First-principles data

Within optB88-vdW, Sc2SbS (R-3m) is found to have a unit cell volume (hexagonal axes) of 258.0 Å³, a number of atoms in the cell of 12 and a volume per atom of 21.50 Å³. MnNi<sub>3</sub>Ga<sub>2</sub> (P-3m1) was studied in r2SCAN+rVV10, where its unit cell volume (Z = 1) equals 71.29 Å³. Within MS2, lithium arsenide (Li<sub>3</sub>As) (P6<sub>3</sub>/mmc) is found to have a unit cell volume of 125.1 Å³, a number of formula units Z of 2 and a volume per atom of 15.63 Å³. AgIn<sub>2</sub>AsS<sub>2</sub> (Cc) was studied in DFT-r2SCAN, where its unit cell volume equals 623.0 Å³ and its number of atoms in the cell equals 24. Within DFT-r2SCAN, CaPtGeSi<sub>2</sub> (I4mm) is found to have a unit cell volume (10 atoms) of 183.5 Å³. Zr<sub>2</sub>Se (P6<sub>3</sub>/mmc) was studied in LAK, where its unit cell volume (6 atoms) equals 136.8 Å³. Within DFT-r2SCAN, Hf<sub>2</sub>TlC MAX phase is found to have a unit cell volume of 141.4 Å³ and a number of atoms in the cell of 8. Ga<sub>5</sub>Sn<sub>2</sub>As<sub>7</sub>I<sub>2</sub> (Imm2) was studied in r2SCAN+rVV10, where its unit cell volume (Z = 2) equals 854.4 Å³. GaAlNP (R3m) was studied in rev-vdW-DF2, where its unit cell volume (hexagonal axes, Z = 3) equals 188.9 Å³. Sc3Au3Zn2Sn (Amm2) was studied in PET-MAD-S 1.6 (machine-learned potential), where its unit cell volume equals 339.3 Å³ and its number of atoms in the cell equals 18. Within DFT-r2SCAN, Pd<sub>8</sub>AuAs<sub>2</sub> (C2/m) is found to have a unit cell volume of 351.6 Å³, a number of formula units Z of 2 and a volume per atom of 15.98 Å³. Within DFT-r2SCAN, K<sub>3</sub>PO<sub>3</sub>S (R3c) is found to have a unit cell volume (hexagonal axes) of 975.4 Å³ and a number of atoms in the cell of 48. spinel magnesium cobaltite was studied in PET-OMat-S (machine-learned potential), where its unit cell volume (Z = 8) equals 541.1 Å³. Within r2SCAN+rVV10, neodymium phosphide (NdP) (Fm-3m) is found to have a unit cell volume of 204.4 Å³ and a number of atoms in the cell of 8. Cu<sub>2</sub>HgO<sub>4</sub> (I4<sub>1</sub>/amd) was studied in PET-OMat-S (machine-learned potential), where its unit cell volume (28 atoms) equals 372.9 Å³. MgBeSe2 (P3m1) was studied in PET-OMAD-S (machine-learned potential), where its unit cell volume equals 85.08 Å³ and its number of formula units Z equals 1. Hf<sub>3</sub>Zr<sub>3</sub>CoAl<sub>2</sub> (P-62m) was studied in mBEEF, where its unit cell volume (Z = 1) equals 173.6 Å³. Within DFT-PBEsol, AgInGe<sub>2</sub>O<sub>6</sub> (R-3) is found to have a unit cell volume (hexagonal axes) of 411.0 Å³ and a number of formula units Z of 3. Within r2SCAN+rVV10, Ce<sub>2</sub>TiO<sub>6</sub> (P-3m1) is found to have a unit cell volume of 107.3 Å³, a number of atoms in the cell of 9 and a volume per atom of 11.92 Å³. Within DFT-PBEsol, ordered Ba₀.₅Ca₀.₅InN (Imma) is found to have a unit cell volume of 495.0 Å³, a number of atoms in the cell of 24 and a volume per atom of 20.62 Å³. Within DFT-PBE, KLaFeTaO<sub>6</sub> (F-43m) (remark: doubtful) is found to have a unit cell volume (40 atoms) of 480.3 Å³. NaLiBeS2 (P3m1) was studied in r2SCAN+rVV10, where its unit cell volume equals 80.25 Å³, its number of formula units Z equals 1 and its volume per atom equals 16.05 Å³. Within DFT-r2SCAN, LuPb3 (Pm-3m) is found to have a unit cell volume (Z = 1) of 112.4 Å³ and a volume per atom of 28.10 Å³. Sc2Co2RuIr (C2/m) was studied in DFT-HSE06, where its unit cell volume equals 186.1 Å³ and its number of atoms in the cell equals 12.